Calculated properties

RuAg₂O₂F₄ (C2/m) (-1% biaxial strain in the (010) plane) was studied in r²SCAN, where its longest F bond length in the first coordination shell equals 1.978 Å and its out-of-plane strain normal to (010) equals 0.925 %.

PtNO₂F₆ (Cmmm) (-1.6% uniaxial strain along [010]) was studied in r2SCAN+D3(BJ), where its longest F bond length in the first coordination shell equals 1.911 Å and its mean strain normal to the load axis equals 0.613 %.